HfSc₃In₄ [I4/mmm] / SevenNet-l3i5 (machine-learned potential) / cell volume V (Z = 2): 357.8 Å³
In₆As₃SbP₂ [P31m] / GGA-PBEsol / volume of the conventional unit cell: 337.8 Å³ / number of atoms in the cell: 12 / volume per atom: 28.15 Å³
LiVF₃ [Cmc2₁] / r2SCAN+U / unit cell volume (20 atoms): 224.6 Å³
Zr3SnO8 [I-42m] / rigid-ion Morse (force field) / volume of the conventional unit cell: 265.6 Å³ / number of formula units Z: 2 / volume per atom: 11.07 Å³
InGa₂AlSb₄ [I4̄2m] / r2SCAN+SOC / conventional cell volume: 487.8 Å³ / number of formula units Z: 2
CaHf₄Nb₆Sn₄C₈ [P2/m] / r²SCAN / unit cell volume: 366.8 Å³ / number of atoms in the cell: 23 / volume per atom: 15.95 Å³
Ta₃Ge [P4₂/n] / r2SCAN+rVV10 / volume of the unit cell (32 atoms): 547.5 Å³
Na₂LiAlF₆ [R3] / r2SCAN+rVV10 / unit cell volume (hexagonal axes, 30 atoms): 330.0 Å³ / volume per atom: 11.00 Å³
GeHf2O6 [C222] / r²SCAN / unit cell volume (18 atoms): 390.1 Å³ / volume per atom: 21.67 Å³
Cs₂ZrI₃Cl₃ [Fmm2] / r²SCAN / unit cell volume: 1447 Å³ / number of formula units Z: 4
K5Ni2F12 [P4/m] / r2SCAN+U / unit cell volume: 292.8 Å³ / number of atoms in the cell: 19 / volume per atom: 15.41 Å³
wurtzite carborundum / GGA-PBE / unit-cell volume (Z = 2): 42.21 Å³ / volume per atom: 10.55 Å³
L12 Ni3Pt [Pm-3m] / PET-OMat-S (machine-learned potential) / cell volume: 48.44 Å³ / number of atoms in the cell: 4
Ti₂RuZn [P4/mmm] / AM05 / conventional cell volume: 57.97 Å³ / number of formula units Z: 1
beta-copper tetraiodomercurate [I4̄2m] / GFN1-xTB (tight binding) / conventional cell volume: 468.7 Å³ / number of formula units Z: 2 / volume per atom: 33.48 Å³
Ba₂Zn₂SiPb [Amm2] / HSE06 / cell volume V (12 atoms): 363.2 Å³ / volume per atom: 30.27 Å³